Simulation summary

Crystal	Space group	Method	Result
CdGeFe₄O₈	F4̄3m	DFT (LDA)	unit-cell volume (56 atoms) 602.2 Å³
Hf₃Sc₆Na₂N₆	P6₃/mmc	r²SCAN+rVV10	volume of the conventional unit cell (Z = 2) 530.7 Å³
Ga₂ScN₃	P3m1	DFT-PBE	unit-cell volume (Z = 1) 76.29 Å³
WMn₆O₁₂	R3̄	PBE+U	cell volume (hexagonal axes) 621.3 Å³; number of formula units Z 3; volume per atom 10.90 Å³
Mo₄W₂TaNb	R3̄m	DFT-PBEsol	unit cell volume (hexagonal axes, 24 atoms) 381.3 Å³
ZnMgTe₂	P3m1	PBE+D3	volume of the conventional unit cell 126.0 Å³; number of formula units Z 1
AlCoRuTa	Pmmm	HSEsol	unit-cell volume (4 atoms) 54.84 Å³; volume per atom 13.71 Å³
SnSe2	I-42d	DFT-PBEsol	unit cell volume (12 atoms) 362.0 Å³; volume per atom 30.17 Å³
Zr₈Mg	P6/mmm	r²SCAN+SOC	conventional cell volume (Z = 1) 204.5 Å³
Co3Si2Ge2	Cm	DFT-r2SCAN	unit cell volume (14 atoms) 182.9 Å³; volume per atom 13.06 Å³
AlSb	-	AM05	volume of the conventional unit cell 237.6 Å³; number of atoms in the cell 8
PbGe₂Br₃Cl₃	P3	optB86b-vdW	unit cell volume 255.0 Å³; number of formula units Z 1
AgCa₂H₆	I4/mmm	DFT-r2SCAN	conventional cell volume 186.8 Å³; number of atoms in the cell 18
SiO₂	I4₁/amd	PW91	unit cell volume 106.9 Å³; number of formula units Z 4
InZn2Sn	Fm-3m	LAK	unit-cell volume (Z = 4) 367.4 Å³
Ta₂LiNaO₆	R3	AM05	unit cell volume (hexagonal axes) 342.1 Å³; number of formula units Z 3